## MgMnGe2O6 [No. 15]
r²SCAN+U and HSE06 results
clamped-ion dielectric permittivity ε(∞): 3.32
ionic contribution to the dielectric constant: 5.60
n: 1.82
birefringence magnitude: 0.041
below-gap reflectance: 0.085
electronic polarizability: 11.9 Å³ per formula unit

## C30H28N2NiS4 [No. 2]
r²SCAN+rVV10 results
C45: 0.8 GPa
C46: 0.3 GPa
C56: 2.5 GPa

## InAlO2 [R-3m]
DFT-r2SCAN results
pressure coefficient dω/dp of the highest optical phonon: 4.9 cm-1/GPa
Gruneisen parameter of the highest phonon mode: 1.20
smallest Gruneisen parameter of phonon modes at 50 cm-1 and above: -1.0
bulk modulus: 168 GPa

## Mg3Pd2PtGa3 [No. 189]
DFT-r2SCAN results
Pd–Ga nearest-neighbor distance: 2.56 Å
Pt–Ga nearest-neighbor distance: 2.58 Å
Mg–Pt nearest-neighbor distance: 2.77 Å

## ScTiP2 [No. 166]
DFT-r2SCAN results
volume per atom: 17 Å³ per atom

## Cr2SbTe6 (11-20) surface [No. 162], 10.5 Å thick
DFT-r2SCAN results
remark: not the ground state
net magnetization: 0.5 Bohr magnetons per atom

## NaAgIn2Te4 [No. 121], Si_In center, sublattice concentration 1/10
DFT-HSE06 results
calculated largest energy gap near the Fermi level: 0.893 eV
calculated HOMO-LUMO energy gap ΔEHL: 0.000 eV

## Cs5AgI4 [No. 139]
DFT-PBEsol results
remark: doubtful: differences from other cells or methods may come from unequal k-meshes, smearings or other settings
direction-averaged optical dielectric constant: 3.225